{"formula": "GeSi2O6", "sg": "C2", "xc": "rigid-ion Morse (force field)", "unit cell volume [Å³]": 247.2, "number of formula units Z": 2}